langasite-type CTAS, hole-type charge carriers
functional: HSE06 with spin–orbit coupling
thermoelectric power (TEP) at 900 K with doping of 1e+18 per cubic centimetre: 840 μV/K
thermoelectric power (TEP) at 900 K with doping of 1e+19 per cubic centimetre: 642 μV/K
thermoelectric power (TEP) at 900 K with doping of 1e+20 per cubic centimetre: 443 μV/K
thermoelectric power (TEP) at 900 K with doping of 1e+21 per cubic centimetre: 245 μV/K

Al2GeS (I-42d, no. 122)
functional: AMSET without the carriers' screening of phonons (r²SCAN's bands fitted to HSE06's, with spin-orbit coupling)
polar optical phonon (POP) fraction of intrinsic hole scattering at 600 K: 91 %
p-type power factor anisotropy at 600 K (AMSET, best-axis peak over worst-axis value at the same doping): 1.4
(S²σ)_max for hole doping along the highest-PF axis (AMSET, T = 600 K): 44.2 μW/(cm K²)
AMSET electrical conductivity at 600 K for a hole concentration of 10¹⁹ cm⁻³: 23 S/cm
μh (p = 10¹⁹ cm⁻³, 600 K, AMSET): 14 cm²/(V s)

Li2CoGaF8 (Cmmm)
functional: r²SCAN with spin–orbit coupling
local orbital moment on Co for spin quantisation along the c axis: 0.059 Bohr magnetons
orbital moment per Co atom (M ∥ a): 0.095 Bohr magnetons

Y2TiN2 (Cmm2, no. 35)
functional: r2SCAN
magnetization M: 0.02 μB/atom

La2Ir4GeSb3 (P-4m2)
functional: r2SCAN
C11: 204 GPa
C12: 95.4 GPa
C13: 131 GPa
C33: 218 GPa
C44: 54.6 GPa
C66: 35.9 GPa

benitoite-type BaSi4O9, K substitutional on Ba
functional: DD-RSH-CAM
remark: further charges may be stable
ZPL energy for electron capture by the 0 charge state: 6.34 eV
relaxation energy for electron capture in charge state 0: 1.79 eV
mean phonon energy of the q → q − 1 electron-capture transition with q = 0: 89 meV
Huang–Rhys factor S (lower bound, electron capture, q = 0): 20.0
classical CC-diagram barrier to nonradiative electron trapping by a defect of charge 0: 2.90 eV
emission peak energy for radiative electron capture in charge state 0: 4.56 eV

C16H12CdN2O8 (P2/c, no. 13)
functional: r²SCAN+rVV10
mean Bader atomic volume of nitrogen: 10.2 Å³
mean Bader atomic volume of hydrogen: 5.4 Å³
mean Bader atomic volume of cadmium: 16.4 Å³
mean Bader atomic volume of carbon: 8.5 Å³
mean Bader atomic volume of oxygen: 17.5 Å³

NaFeBr4 (P-42c, no. 112)
functional: r²SCAN+U+rVV10 shifted to the HSE06 gap
ordinary index no at 589 nm (E ⊥ c): 1.88
nc(589 nm): 1.86

CrRuAs2 (Pmn21, no. 31)
functional: r2SCAN
bulk modulus K: 140 GPa

In5Al3N4Sb4 (R3m, no. 160)
functional: PBEsol
mean atomic volume: 20.5 Å³ per atom

ScGaAl2N4 (Pmm2, no. 25), -1% (001) biaxial strain
functional: PBEsol
total energy per atom referenced to zero strain: 1.504 meV atom⁻¹
direction-averaged in-plane stress σip (positive for tension): -2.115 GPa

BaTiGeO5 (C2/c, no. 15)
functional: r2SCAN
Vzz(Ba): 16.2 ×10²¹ V/m²
quadrupole asymmetry parameter for barium: 0.08
Ba NQCC (absolute value): 92.5 MHz
highest-frequency Ba NQR line: 46.3 MHz
Vzz(Ti): -9.77 ×10²¹ V/m²
quadrupole asymmetry parameter for titanium: 0.58

Ti4FePd3 (P4/mmm, no. 123), (1 1 0) slab, d_slab = 8.0 Å
functional: HSE12s
DOS within ~0.2 eV of EF: 0.666 states/eV per atom

Sr2O(CN2) (R-3m, no. 166), native Sr interstitial, defect formation energy minimized over growth conditions
functional: r²SCAN with HSE06 band edges
remark: further charges may be stable
formation energy in the +2 charge state with the Fermi level at the valence band maximum: -3.32 eV
formation energy in the 0 charge state with the Fermi level at the valence band maximum: 2.93 eV

Fm-3m CaO(100) on P2/c NiWO4(010)
functional: r²SCAN+rVV10
work of separation: 1.28 J/m²
minimum atom–atom distance between film and substrate: 2.03 Å
dipole potential step across the interface: -1.84 eV

MgMnSi2O6 (C2/c), at 300 K
functional: r²SCAN+U
50% quantile of the κL-weighted phonon frequency distribution: 89 cm-1
90% quantile of the κL-weighted phonon frequency distribution: 318 cm-1

BaY2Ge3O10 (P21/m, no. 11), at a temperature of 600 K
functional: r2SCAN
50% quantile of the κL-weighted phonon frequency distribution: 49 cm-1
90% quantile of the κL-weighted phonon frequency distribution: 219 cm-1

PbIBr (Pnma), interstitial Pb, in the growth that favours it most
functional: r²SCAN+rVV10 with HSE06 band edges
remark: further charges may be stable
formation energy in the +4 charge state with the Fermi level at the valence band maximum: -2.65 eV
formation energy in the +3 charge state with the Fermi level at the valence band maximum: -2.55 eV
formation energy in the +2 charge state with the Fermi level at the valence band maximum: -2.41 eV
formation energy in the +1 charge state with the Fermi level at the valence band maximum: -0.14 eV
formation energy in the 0 charge state with the Fermi level at the valence band maximum: 2.00 eV

CmBr3·6H2O (P2/c, no. 13)
functional: r²SCAN+rVV10
calculated bandgap: 4.55 eV

NaAlSi (P4/nmm, no. 129)
functional: r2SCAN
TCR at 300 K: 0.38 % per K
77 K resistivity: 18 micro-ohm cm
8 nm wire resistivity at 300 K along the best of three axes: 130 micro-ohm cm
current-weighted MFP at 300 K: 7.8 nm
Drude scattering time τ at 300 K: 13 fs
carrier thermal conductivity at 300 K according to the Wiedemann–Franz law: 5.1 W m-1 K-1

V3O2Te4 (C2/m, no. 12)
functional: r²SCAN+rVV10
magnetization M: 0.60 μB/atom

Sr4Al3Ge (Pmm2, no. 25)
functional: r2SCAN
C44: 21.2 GPa
C55: 22.8 GPa
C66: 29.9 GPa

germanium dioxide (Pna21, no. 33)
functional: r2SCAN
C44: 39.8 GPa
C55: 13.2 GPa
C66: 25.6 GPa

CaCuAl (P-62m, no. 189)
functional: r2SCAN
hyperbolic spectral bandwidth Δ(ħω): 0.00 eV
mean interband ε″ (800–2500 nm): 36

NiAs-type BaO (P63/mmc), -1.2% uniaxial strain along [1-100]
functional: B3LYP
calculated bandgap: 4.21 eV
experiment: unstrained BaO (Fm-3m): band gap 3.9 eV

glassy Al2O3/CaO-doped SiO2 (12.4 mol% Al2O3 and 5.6 mol% CaO)
functional: r²SCAN+rVV10
remark: a learned potential made the glass
site-averaged Al Born charge: 2.64 e
site-averaged Ca Born charge: 2.34 e
site-averaged O Born charge: -1.65 e
site-averaged Si Born charge: 3.18 e

Cs2TaSI5 (I4mm, no. 107)
functional: r²SCAN+rVV10
E_above_hull: 0.0 meV atom⁻¹
cohesion energy: 3.45 eV per atom
density: 5.09 g/cm³
ΔHf (incl. SOC): -1.189 eV per atom

Cs2NaPt3IrTe6 (R-3m, no. 166)
functional: r²SCAN+rVV10
modulus of rigidity (G): 18 GPa
tensile modulus: 47 GPa

PdGa5 (I4/mcm, no. 140)
functional: r2SCAN
L*: 88
CIE 1976 a* coordinate: -1
yellowness (b*): 0.00
metric chroma C*ab: 1

C6H6IN (P32)
functional: r²SCAN+rVV10
modulus of rigidity (G): 5.0 GPa
tensile modulus: 13.0 GPa
Poisson ratio: 0.31
density: 2.28 g/cm³
bulk modulus: 11.0 GPa
universal anisotropy factor AU: 1.6

NbCu2 (I4/mmm, no. 139)
functional: vdW-DF
remark: doubtful
Fermi velocity averaged over the Fermi surface: 4.712 10⁵ m/s

Ta3Se4 (P63/m, no. 176)
functional: r2SCAN
reflectance at 450 nm: 42 %
reflectance at 550 nm: 41 %
reflectance at 633 nm: 41 %
reflectance at 650 nm: 41 %